Compound & Symmetry & Method & Elastic constant C$_{44}$ [GPa] & Poisson's ratio (Hill) & Polycrystalline longitudinal elastic wave velocity v$_{l}$ [km/s] & Transverse acoustic velocity v$_{T}$ in polycrystalline form [km/s] & θ$_{D}$ from elastic constants [K] \\
\hline
Mg$_{4}$SnS$_{4}$Te & R3m & PET-OMat-S (machine-learned potential) & 38.44 & 0.245 & 5.310 & 3.084 & 370.5 \\